Computed values

Zn4P6N12S [I-43m, No. 217], conduction electrons by HSE06+SOC → Seebeck coefficient at 300 K (doping 1e+18 per cm³) -494 μV/K, Seebeck coefficient at 300 K (doping 1e+19 per cm³) -297 μV/K, Seebeck coefficient at 300 K (doping 1e+20 per cm³) -122 μV/K, Seebeck coefficient at 300 K (doping 1e+21 per cm³) -56 μV/K
BaRhN [P4_2/mmc, No. 131] by r²SCAN → absorption of a small sphere in water (400 to 700 nm) 28 μm²/μm³, absorption of a small sphere in water (700 to 1350 nm) 6.9 μm²/μm³
MgCu2P4 [Fddd, No. 70] by r²SCAN → volume 16.6 Å³/atom
Mg6Ag10In [P-31m, No. 162] by r²SCAN → field gradient Vzz (Mg) 0.65 ×10²¹ V/m², field gradient's asymmetry (Mg) 0.31, quadrupole coupling size (Mg) 3.11 MHz, highest NQR line (Mg) 0.918 MHz, field gradient Vzz (In) 7.10 ×10²¹ V/m², field gradient's asymmetry (In) 0.00
Cs2Li2SiO4 [P-1] by HSE06 → calculated band gap 5.53 eV
Ca2MgS3 [Immm, No. 71] by r²SCAN → nearest neighbours (Mg–S) 2.66 Å, nearest neighbours (Ca–S) 2.77 Å
Zr5IrCu4 [P4/mmm, No. 123] by r²SCAN → formation energy -0.28 eV/atom
MgSb2F12 [C2] by r²SCAN → powder d 0.01 pm/V, largest d with pump and harmonic polarised alike 0.02 pm/V, Miller ratio 0.009 pm/V